Computed values

| Formula | Space group | Theory | Result |
|---|---|---|---|
| RuMg₂LiH₇ | P6₃/mmc, hexagonal | r²SCAN | nearest-neighbour bond length d(Ru–H) 1.68 Å; nearest-neighbour bond length d(Mg–H) 1.85 Å; nearest-neighbour bond length d(Li–H) 2.12 Å |
| HgAg₂GeSe₃S | Cm, monoclinic | r²SCAN+rVV10 | nearest-neighbour bond length d(Ge–S) 2.22 Å; nearest-neighbour bond length d(Ge–Se) 2.38 Å; nearest-neighbour bond length d(Ag–S) 2.47 Å; nearest-neighbour bond length d(Hg–Se) 2.63 Å |
| WScCa₂O₆ | P2₁/c, monoclinic | r²SCAN+U | nearest-neighbour bond length d(W–O) 1.92 Å; nearest-neighbour bond length d(Sc–O) 2.08 Å; nearest-neighbour bond length d(Ca–O) 2.31 Å |
| GaCu₂SrS₄ | I4̄2m, tetragonal | r²SCAN | nearest-neighbour bond length d(Ga–S) 2.27 Å; nearest-neighbour bond length d(Cu–S) 2.37 Å; nearest-neighbour bond length d(Sr–S) 2.99 Å |